Formula & Method & Work of separation (WoS) [J/m2] & Closest atomic contact across the interface [Å] & Interface dipole [eV] \\
\hline
6H SiC(0001)B on P63/mmc MoS2(0001) & r2SCAN+rVV10 & 0.63 & 2.27 & 0.34 \\